DFT results

| compound | symmetry | functional | result |
|---|---|---|---|
| Cu1 Ga4 Ni3 Y2 | P-4m2 | r2SCAN meta-GGA | Ni–Ga nearest-neighbor distance 2.33 angstrom; Cu–Ga nearest-neighbor distance 2.40 angstrom; Y–Ni nearest-neighbor distance 3.11 angstrom |
| B2 C2 Eu1 | I4/mcm | r2SCAN meta-GGA | B–C nearest-neighbor distance 1.53 angstrom; Eu–C nearest-neighbor distance 2.79 angstrom |
| Co1 Mg30 O32 Zn1 | P4/mmm | r2SCAN+U | Mg–O nearest-neighbor distance 2.08 angstrom; Zn–O nearest-neighbor distance 2.10 angstrom; Co–O nearest-neighbor distance 2.11 angstrom |
| Mn1 Se5 Zn4 | R3m | r2SCAN meta-GGA | Zn–Se nearest-neighbor distance 2.45 angstrom; Mn–Se nearest-neighbor distance 2.50 angstrom |
| La1 Mg1 Ni10 | Pmmm | r2SCAN meta-GGA | shortest Ni–Ni bond length 2.36 angstrom; Mg–Ni nearest-neighbor distance 2.65 angstrom; La–Ni nearest-neighbor distance 2.86 angstrom |
| Ac1 Cu3 F12 Tl2 | R-3m | r2SCAN meta-GGA | Cu–F nearest-neighbor distance 1.88 angstrom; Tl–F nearest-neighbor distance 2.58 angstrom; Ac–F nearest-neighbor distance 2.60 angstrom |
| As1 Mn1 O2 | P-1 | r2SCAN+U | Mn–O nearest-neighbor distance 1.94 angstrom; As–O nearest-neighbor distance 2.07 angstrom |
| Ba2 Se5 Te2 | Imma | r2SCAN+rVV10 | Te–Se nearest-neighbor distance 2.47 angstrom; Ba–Se nearest-neighbor distance 3.36 angstrom |
| Ca2 In1 O6 Ru1 | P21/c | r2SCAN meta-GGA | Ru–O nearest-neighbor distance 1.95 angstrom; In–O nearest-neighbor distance 2.15 angstrom; Ca–O nearest-neighbor distance 2.31 angstrom |
| Rb2 S1 Se2 Sn1 | P-1 | r2SCAN+rVV10 | Sn–Se nearest-neighbor distance 2.46 angstrom; Sn–S nearest-neighbor distance 2.47 angstrom; Rb–Se nearest-neighbor distance 3.36 angstrom |
| Ag2 O4 Rb3 | Cmcm | r2SCAN meta-GGA | Ag–O nearest-neighbor distance 2.01 angstrom; Rb–O nearest-neighbor distance 2.76 angstrom |
| Ba8La4Cu12O27 | C2/m | r2SCAN meta-GGA | Cu–O nearest-neighbor distance 1.80 angstrom; La–O nearest-neighbor distance 2.49 angstrom; Ba–O nearest-neighbor distance 2.74 angstrom |
| B2 C1 Ir2 La1 | I4/mmm | r2SCAN meta-GGA | B–C nearest-neighbor distance 1.52 angstrom; Ir–B nearest-neighbor distance 2.23 angstrom; La–C nearest-neighbor distance 2.74 angstrom |
| Pd1 Pt6 Zn2 | C2/m | r2SCAN meta-GGA | Pd–Zn nearest-neighbor distance 2.69 angstrom; Pt–Zn nearest-neighbor distance 2.71 angstrom |
| Ge2 S3 Te1 Y6 | C2/m | r2SCAN meta-GGA | Y–S nearest-neighbor distance 2.75 angstrom; Y–Ge nearest-neighbor distance 2.82 angstrom; Y–Te nearest-neighbor distance 3.03 angstrom |
| Co2 Fe1 Se4 | Cm | r2SCAN meta-GGA | Co–Se nearest-neighbor distance 2.37 angstrom; Fe–Se nearest-neighbor distance 2.47 angstrom |
| Ac2 K1 Nb1 O6 | C2/m | r2SCAN meta-GGA | Nb–O nearest-neighbor distance 1.83 angstrom; Ac–O nearest-neighbor distance 2.45 angstrom; K–O nearest-neighbor distance 2.66 angstrom |
| ScIrO4 | P21/c | r2SCAN meta-GGA | Ir–O nearest-neighbor distance 1.92 angstrom; Sc–O nearest-neighbor distance 2.02 angstrom |
| Ga1 Ir5 Sc4 | P4/mmm | r2SCAN meta-GGA | Ir–Ga nearest-neighbor distance 2.67 angstrom; Sc–Ir nearest-neighbor distance 2.77 angstrom |
| monoclinic Ga2S3 | - | r2SCAN meta-GGA | Ga–S nearest-neighbor distance 2.20 angstrom |
| C17H12ClN3O5 | P-1 | r2SCAN+rVV10 | H–O nearest-neighbor distance 0.97 angstrom; H–N nearest-neighbor distance 1.02 angstrom; C–H nearest-neighbor distance 1.08 angstrom; C–N nearest-neighbor distance 1.16 angstrom; O–N nearest-neighbor distance 1.22 angstrom; C–O nearest-neighbor distance 1.23 angstrom |
| Ge2 Ir1 La6 | P-62m | r2SCAN meta-GGA | La–Ir nearest-neighbor distance 2.98 angstrom; La–Ge nearest-neighbor distance 3.16 angstrom |
| Cl6 La1 Nd1 | P-6 | r2SCAN+rVV10 | Nd–Cl nearest-neighbor distance 2.91 angstrom; La–Cl nearest-neighbor distance 2.94 angstrom |
| Al8 Ca3 La1 | P3m1 | r2SCAN meta-GGA | shortest Al–Al bond length 2.79 angstrom; Ca–Al nearest-neighbor distance 3.30 angstrom; La–Al nearest-neighbor distance 3.31 angstrom |